First-principles data

| Compound | Space group | Functional | Result |
|---|---|---|---|
| VPtSi | F-43m | r²SCAN | volume of the unit cell (12 atoms) 194.6 Å³ |
| Ba8In8O19 | Cm | r²SCAN | volume of the unit cell (Z = 2) 1217 Å³; volume per atom 17.38 Å³ |